Computed values

Within r²SCAN+D3(BJ)+SOC, Rb5CuSbAs (R3m) is found to have a volume of the conventional unit cell (hexagonal axes) of 868.8 Å³ and a number of atoms in the cell of 24.

Within r²SCAN, In2Ir2O7(OH) (P1) is found to have a unit cell volume of 142.0 Å³ and a number of formula units Z of 1.

Within r²SCAN, BaAg2Tl (P63/mmc) is found to have a unit cell volume of 234.5 Å³, a number of atoms in the cell of 8 and a volume per atom of 29.31 Å³.

Within DFT-LDA, t-HfO2 is found to have a volume of the unit cell of 62.33 Å³ and a number of formula units Z of 2.